First-principles data

Within DFT-r2SCAN, CaMgAl (space group Cmcm, orthorhombic) is found to have a cell volume of 583.9 Å³ and a number of atoms in the cell of 24.

CdTiTeO6 (space group P-31m) was studied in SevenNet-l3i5 (machine-learned potential), where its volume of the conventional unit cell (18 atoms) equals 248.7 Å³.

zinc-blende CdS (space group F-43m) was studied in r²SCAN+D3(BJ), where its cell volume V equals 199.4 Å³ and its number of atoms in the cell equals 8.

SrNiIn (space group Pnma, orthorhombic) was studied in DFT-r2SCAN, where its conventional cell volume (12 atoms) equals 278.9 Å³.

Within DFT-PBEsol, AgAu2Al (space group Cm) (remark: doubtful: it relaxed to a cell whose proportions differ from the given one's by over 8%) is found to have a conventional cell volume (Z = 2) of 130.6 Å³ and a volume per atom of 16.32 Å³.

MAX-phase Cr2AlC was studied in HSE06+D3, where its unit cell volume equals 89.20 Å³ and its number of atoms in the cell equals 8.

TbNi9In2 (space group P4/mbm, tetragonal) was studied in DFT-PBE, where its unit cell volume (24 atoms) equals 326.9 Å³.

Fr2LiAlP2 (space group Ibam, orthorhombic) was studied in r²SCAN+rVV10, where its volume of the conventional unit cell (Z = 4) equals 676.6 Å³.

Within DFT-PBE, GaBSb2 (space group R3m, rhombohedral) is found to have a unit-cell volume (hexagonal axes) of 292.9 Å³, a number of atoms in the cell of 12 and a volume per atom of 24.41 Å³.

In2BP3 (space group P3m1, trigonal) was studied in DFT-PBEsol, where its unit cell volume (Z = 1) equals 123.7 Å³.

FeCo3Zn4O8 (space group Cm) was studied in PBE+U, where its unit cell volume equals 398.1 Å³ and its number of formula units Z equals 2.

Within DFT-r2SCAN, Pd2PtSn4 (space group C2/m) is found to have a cell volume (Z = 2) of 298.8 Å³ and a volume per atom of 21.34 Å³.

Hf4ZrW3C8 (space group Cm, monoclinic) was studied in SevenNet-0 (machine-learned potential), where its unit cell volume (Z = 2) equals 376.8 Å³.

Within r²SCAN+rVV10, Sc2ZrSiP2S12 (space group P-1) is found to have a cell volume (36 atoms) of 797.4 Å³.

Ir2Rh (space group P4/mmm) was studied in DFT-PBEsol, where its unit cell volume equals 83.19 Å³ and its number of formula units Z equals 2.

Within DFT-HSE06, WPd4 (space group R-3m, rhombohedral) is found to have a volume of the conventional unit cell (hexagonal axes) of 225.4 Å³, a number of formula units Z of 3 and a volume per atom of 15.02 Å³.

Within DFT-r2SCAN, K2Cu3CoS4 (space group C222) is found to have a unit cell volume of 384.6 Å³, a number of formula units Z of 2 and a volume per atom of 19.23 Å³.

SiO2 (space group Ibam) was studied in rigid-ion Morse (force field), where its unit cell volume equals 434.7 Å³ and its number of formula units Z equals 12.

SnPt2S2TeSe3 (space group Cm, monoclinic) was studied in r²SCAN+D3(BJ), where its volume of the conventional unit cell (Z = 2) equals 410.9 Å³ and its volume per atom equals 22.83 Å³.

Within r²SCAN+rVV10, ThSb (space group Fm-3m) is found to have a conventional cell volume (8 atoms) of 256.1 Å³.

Ta4Nb2V (space group Cmmm, orthorhombic) was studied in DFT-PBEsol, where its unit cell volume equals 241.9 Å³ and its number of formula units Z equals 2.

NbP (space group P63/mmc) was studied in rev-vdW-DF2, where its unit cell volume (4 atoms) equals 77.46 Å³.

TlC4N4H2 (space group C2/c) was studied in DFT-r2SCAN, where its unit cell volume (Z = 8) equals 1123 Å³ and its volume per atom equals 12.76 Å³.

Within r²SCAN+rVV10, Tl2ReCl2Br4 (space group C2/m, monoclinic) (remark: not the ground state) is found to have a volume of the conventional unit cell of 512.9 Å³ and a number of formula units Z of 2.